Computed values

crystal & space group & functional & result \\
\hline
half-Heusler MgCuSb & F-43m, no. 216 & DFT-PBEsol & crystal density 5.95 g cm⁻³; electronic DOS g(EF) 0.14 per eV per atom \\
BiAsO4 & P4/nbm, no. 125 & DFT (r2SCAN) & average electron effective mass 0.44 m₀ \\